At the r2SCAN+U level, Ba2CdPuO6 (P21/c) shows an energy above the hull (EAH) of 0.0 meV per atom and a theoretical density of 7.63 g/cm^3.
According to r2SCAN + spin-orbit coupling, Cd<sub>3</sub>Rb<sub>2</sub>Cl<sub>8</sub> (C2/m) has a SOC-induced valence-band spin splitting of 0.00 meV, a coefficient α of the SOC-induced valence-band spin splitting of 0.00 eV Å, a conduction-band spin splitting of 0.00 meV and a conduction-band spin-splitting coefficient α of 0.00 eV Å.
At the r2SCAN+rVV10 level, K2Pr4O2Cl9 (P21/m) (remark: 4f levels left out) shows an energy above the hull (EAH) of 46 meV per atom, a theoretical density of 3.81 g/cm^3 and a total magnetic moment without the 4f contribution of 1 μB per formula unit.
At the DFT-HSE06 level, Ir-for-Ni substitution at the NiSi/Si interface, NiSi(001) ∥ Si(001) (1.12 x 10^14 cm^-2) (remark: an idealized interface; the same calculation in r2SCAN failed its lab check) shows a ΔΦ<sub>Bn</sub> (doped − undoped) of 0.01 eV.
According to DFT-r2SCAN, Ir<sub>2</sub>CaBa<sub>3</sub>O<sub>9</sub> (P-3m1) has a ⟨ω<sub>ph</sub>⟩ of 295 1/cm, a Debye characteristic temperature from the first moment of the phonon spectrum of 566 K, a maximum phonon gap of 136 1/cm, a phonon zero-point energy E<sub>ZP</sub> of 54.9 meV per atom and a heat capacity per unit mass at constant volume and 298 K of 0.313 J/g·K.
At the DFT-r2SCAN level, GaIn<sub>3</sub>O<sub>6</sub> (Ia-3) shows a self-trapped hole level depth of 1.05 eV and a hole self-trapping energy of 0.35 eV.
At the DFT (LDA) level, NaAg3ZrSe4 (P-43m) shows a V/N of 25.9 Å^3/atom.
At the DFT-r2SCAN level, NiLuGe (Pnma) shows an average QTAIM charge of Lu of 1.62 e, an average QTAIM charge of Ni of -0.70 e and an average QTAIM charge of Ge of -0.92 e.
At the DFT-HSE06 level, Zr<sub>2</sub>LiN<sub>3</sub> (Cmcm) shows a formation enthalpy of -1.49 eV atom⁻¹.
According to r2SCAN+U, clinopyroxene MnSrGe<sub>2</sub>O<sub>6</sub> has an occupation n_2p per O atom of 5.1 and a VBM-referenced center of mass of the occupied O 2p partial DOS of -4.01 eV.
At the DFT-r2SCAN level, Ga<sub>5</sub>N<sub>4</sub>P (R3m) shows an electronic density of states near the Fermi level (within about 0.2 eV) of 0.043 states/eV per atom.
According to DFT-r2SCAN, La2InSbO7 (Imma) has a V<sub>zz</sub>(In) of -8.95 ×10²¹ V/m², an EFG asymmetry parameter η at the In site of 0.83, an unsigned quadrupole coupling constant (QCC) of In of 167 MHz, a frequency of the uppermost In NQR line of 26.2 MHz, a V<sub>zz</sub>(Sb) of 12.1 ×10²¹ V/m² and an EFG asymmetry parameter η at the Sb site of 0.28.
According to DFT-r2SCAN, Sn<sub>4</sub>RhNi (I4/mcm) has a Re(ε) at 633 nm of 0.97 and an imaginary permittivity ε″ at 633 nm of 22.
According to r2SCAN+rVV10, Sc3P (Pnma) has a theoretical density of 3.36 g/cm^3, a formation energy ΔE<sub>cp</sub> relative to the most competing phases of -4 meV per atom, an E<sub>coh</sub> of 4.95 eV atom⁻¹ and a N(E<sub>F</sub>) of 0.53 per eV per atom.
At the r2SCAN+rVV10 level, La5GeS4 (I4/m) shows a La 5d contribution to N(E<sub>F</sub>) in states per eV per La atom of 0.61, a La 4f contribution to N(E<sub>F</sub>) in states per eV per La atom of 0.13, a Ge 4s contribution to N(E<sub>F</sub>) in states per eV per Ge atom of 0.003, a Ge 4p contribution to N(E<sub>F</sub>) in states per eV per Ge atom of 0.21 and a S 3p contribution to N(E<sub>F</sub>) in states per eV per S atom of 0.052.
According to r2SCAN+rVV10, CdAgYCl<sub>6</sub> (P-31c) has a V/N of 25.4 Å^3/atom.
According to r2SCAN + spin-orbit coupling, FeIr (I41/amd) has an iron orbital moment m<sub>orb</sub> for S ∥ a of 0.083 μ_B.
At the DFT-r2SCAN level, CeCsF<sub>5</sub> (Immm) shows an average Bader volume of Cs of 37.6 Å^3, an average Bader volume of Ce of 16.1 Å^3 and an average Bader volume of F of 18.5 Å^3.
At the HISS level, Cu<sub>5</sub>Pd (Cmmm) (remark: without LO-TO splitting) shows an ω<sub>max</sub>(Γ) of 233 1/cm.
According to DFT-r2SCAN, Au<sub>3</sub>Pt<sub>2</sub>Sr (P6/mmm) has an imaginary part of the interband dielectric function at 0.5 eV of 8.8, an imaginary part of the interband dielectric function at 0.75 eV of 27, an imaginary part of the interband dielectric function at 1 eV of 39, an imaginary part of the interband dielectric function at 1.25 eV of 27, an imaginary part of the interband dielectric function at 1.5 eV of 22 and an imaginary part of the interband dielectric function at 2 eV of 13.
According to r2SCAN+rVV10, Tl<sub>2</sub>Po<sub>5</sub> (C2/m) has an average QTAIM charge of Tl of 0.39 e and an average QTAIM charge of Po of -0.15 e.
According to DFT-PBEsol, Al<sub>2</sub>RuZr (F-43m) (remark: doubtful) has an effective mass of electrons of 0.29 m_0.
According to r2SCAN+rVV10, C<sub>15</sub>H<sub>17</sub>N<sub>3</sub>O<sub>4</sub> (P-1) has an occupation n_2p per N atom of 3.9 and a VBM-referenced center of mass of the occupied N 2p partial DOS of -4.50 eV.
According to r2SCAN+rVV10, Ti<sub>2</sub>TeSe<sub>3</sub> (Pm) has a N(E<sub>F</sub>) including spin-orbit coupling of 0.26 per eV per atom.